Crystal	Space group	Method	Remark	Highest zone-center phonon [cm⁻¹]
Ag3FeF7	Cmmm	r2SCAN+U	has imaginary modes; without LO-TO splitting	510
Cd2SiTe4	#121	PET-MAD-S 1.6+D3(BJ) (machine-learned potential)	without LO-TO splitting	356